crystal & symmetry & functional & result \\
\hline
Hf2Zr3Fe2 & C2/m & DFT (r2SCAN) & DOS at the Fermi level (SOC included) 1.01 per eV per atom; spin-orbit-corrected cohesive energy E_coh 5.43 eV/atom \\
YPt₆In & P4/mmm, No. 123 & DFT (r2SCAN) & DOS at the Fermi level (SOC included) 0.76 per eV per atom \\
Sc₅Pt₄Al & P4/mmm, No. 123 & DFT (r2SCAN) & DOS at the Fermi level (SOC included) 0.56 per eV per atom; spin-orbit-corrected cohesive energy E_coh 5.54 eV/atom \\
Hf₃Zn₁₁ & Immm, No. 71 & DFT (r2SCAN) & DOS at the Fermi level (SOC included) 0.41 per eV per atom; spin-orbit-corrected cohesive energy E_coh 2.65 eV/atom \\
ScIr₄Ga₃ & P4/mmm, No. 123 & DFT (r2SCAN) & DOS at the Fermi level (SOC included) 0.23 per eV per atom \\
Eu₂Pt₂In & C2/c, No. 15 & DFT (r2SCAN) & DOS at the Fermi level (SOC included) 1.02 per eV per atom \\
Ni₂TeO₆ & P4₂/mnm, No. 136 & r²SCAN+U & DOS at the Fermi level (SOC included) 0.17 per eV per atom \\
CaAu₂Ga & R3̄m, No. 166 & DFT (r2SCAN) & DOS at the Fermi level (SOC included) 0.40 per eV per atom \\
PuPdPH & P6̄m2, No. 187 & DFT (r2SCAN) & DOS at the Fermi level (SOC included) 0.74 per eV per atom \\
Ti₅Sn₃Si & P6₃/mcm, No. 193 & DFT (r2SCAN) & DOS at the Fermi level (SOC included) 0.65 per eV per atom \\
SbTeSe & C2/m, No. 12 & r²SCAN+rVV10 & DOS at the Fermi level (SOC included) 0.02 per eV per atom \\
Y₅Ni₂Au₂ & Cmce, No. 64 & DFT (r2SCAN) & DOS at the Fermi level (SOC included) 0.68 per eV per atom \\
LaPd₆Au₆ & Immm, No. 71 & DFT (r2SCAN) & DOS at the Fermi level (SOC included) 0.46 per eV per atom \\
RuIr₃O₈ & Immm, No. 71 & DFT (r2SCAN) & DOS at the Fermi level (SOC included) 0.41 per eV per atom; spin-orbit-corrected cohesive energy E_coh 5.04 eV/atom \\
ScPtSi₂ & Pnma, No. 62 & DFT (r2SCAN) & DOS at the Fermi level (SOC included) 0.37 per eV per atom; spin-orbit-corrected cohesive energy E_coh 5.51 eV/atom \\
Cu2Au8Al3 & Cmmm & DFT (r2SCAN) & DOS at the Fermi level (SOC included) 0.31 per eV per atom \\